DFT results

formula, space group, theory, result
Y3W2N6, I4/mmm, DFT-r2SCAN, Im ε_inter at ħω = 0.5 eV 28; Im ε_inter at ħω = 0.75 eV 23; Im ε_inter at ħω = 1 eV 15; Im ε_inter at ħω = 1.25 eV 8.7; Im ε_inter at ħω = 1.5 eV 6.6; Im ε_inter at ħω = 2 eV 3.2
ThCr2Si2-type ScCo2Si2, -, DFT-r2SCAN, Im ε_inter at ħω = 3 eV 14; Im ε_inter at ħω = 5 eV 7.3
MnPd2Au, P4/mmm, DFT-r2SCAN, Im ε_inter at ħω = 0.5 eV 19; Im ε_inter at ħω = 0.75 eV 13; Im ε_inter at ħω = 1 eV 12; Im ε_inter at ħω = 1.25 eV 14; Im ε_inter at ħω = 1.5 eV 18; Im ε_inter at ħω = 2 eV 31
Ca2Au7Al3, P2/m, DFT-r2SCAN, Im ε_inter at ħω = 0.5 eV 107; Im ε_inter at ħω = 0.75 eV 62; Im ε_inter at ħω = 1 eV 33; Im ε_inter at ħω = 1.25 eV 22; Im ε_inter at ħω = 1.5 eV 15; Im ε_inter at ħω = 2 eV 8.1
Sr4Au2O, I4/mmm, DFT-r2SCAN, Im ε_inter at ħω = 3 eV 1.2; Im ε_inter at ħω = 5 eV 6.3
LiPd2Pb, Fm-3m, DFT-r2SCAN, Im ε_inter at ħω = 0.5 eV 84; Im ε_inter at ħω = 0.75 eV 23; Im ε_inter at ħω = 1 eV 8.6; Im ε_inter at ħω = 1.25 eV 4.5; Im ε_inter at ħω = 1.5 eV 3.4; Im ε_inter at ħω = 2 eV 4.6
orthorhombic ordered Hf0.2Zr0.8, "Imma, orthorhombic", DFT-r2SCAN, Im ε_inter at ħω = 0.5 eV 80; Im ε_inter at ħω = 0.75 eV 57; Im ε_inter at ħω = 1 eV 36; Im ε_inter at ħω = 1.25 eV 31; Im ε_inter at ħω = 1.5 eV 30; Im ε_inter at ħω = 2 eV 23
hexagonal Ag6 Ba1 Sn4, "P-6m2, hexagonal", DFT-r2SCAN, Im ε_inter at ħω = 3 eV 11; Im ε_inter at ħω = 5 eV 4.4
hexagonal Al2 Ni1 Ti6, "P-62m, hexagonal", DFT-r2SCAN, Im ε_inter at ħω = 0.5 eV 41; Im ε_inter at ħω = 0.75 eV 28; Im ε_inter at ħω = 1 eV 26; Im ε_inter at ħω = 1.25 eV 30; Im ε_inter at ħω = 1.5 eV 27; Im ε_inter at ħω = 2 eV 20
La4Pt2Au5, P2/m, DFT-r2SCAN, Im ε_inter at ħω = 3 eV 11; Im ε_inter at ħω = 5 eV 7.6
Y2Al2Ge3, C2/m, DFT-r2SCAN, Im ε_inter at ħω = 0.5 eV 45; Im ε_inter at ħω = 0.75 eV 22; Im ε_inter at ħω = 1 eV 15; Im ε_inter at ħω = 1.25 eV 17; Im ε_inter at ħω = 1.5 eV 19; Im ε_inter at ħω = 2 eV 19
rhombohedral Ag4 Bi1 P10, "R3m, rhombohedral", DFT-r2SCAN, Im ε_inter at ħω = 0.5 eV 2.9; Im ε_inter at ħω = 0.75 eV 10; Im ε_inter at ħω = 1 eV 9.0; Im ε_inter at ħω = 1.25 eV 5.2; Im ε_inter at ħω = 1.5 eV 8.3; Im ε_inter at ħω = 2 eV 7.5